{"formula": "Fe4Rh3Pt", "sg": "Pmma", "xc": "r2SCAN meta-GGA", "calculated band gap [eV]": 0.00}